First-principles data

Calculations on LuLi3As2 (P-3m1) with r2SCAN yield a distance between the nearest lithium and arsenic atoms of 2.51 Å, a NN Li–Li separation of 2.61 Å and a distance between the nearest lutetium and arsenic atoms of 2.92 Å. With r2SCAN, we obtain for Sc2Pd5Au (Pbam) a distance between the nearest scandium and palladium atoms of 2.77 Å, a distance between the nearest palladium and gold atoms of 2.81 Å and a NN Pd–Pd separation of 2.81 Å. Calculations on Pd8Nb2Ge (Immm) with r2SCAN yield a distance between the nearest palladium and germanium atoms of 2.36 Å, a NN Pd–Pd separation of 2.67 Å and a distance between the nearest niobium and palladium atoms of 2.74 Å. Calculations on Hf2Ba3Se7 (Cmmm) with r2SCAN+rVV10 yield a distance between the nearest hafnium and selenium atoms of 2.54 Å and a distance between the nearest barium and selenium atoms of 3.40 Å. Calculations on MoTa (Cmmm) with r2SCAN yield a distance between the nearest tantalum and molybdenum atoms of 2.75 Å. With r2SCAN+rVV10, we obtain for Rb2CeYSe4 (P2/m) a distance between the nearest yttrium and selenium atoms of 2.89 Å, a distance between the nearest cerium and selenium atoms of 2.98 Å and a distance between the nearest rubidium and selenium atoms of 3.39 Å. With r2SCAN, we obtain for BaCu2O3 (Cmmm) a distance between the nearest copper and oxygen atoms of 1.88 Å and a distance between the nearest barium and oxygen atoms of 2.78 Å. With r2SCAN, we obtain for YMg4Cu2 (P42/mnm) a distance between the nearest magnesium and copper atoms of 2.70 Å and a distance between the nearest yttrium and copper atoms of 2.94 Å.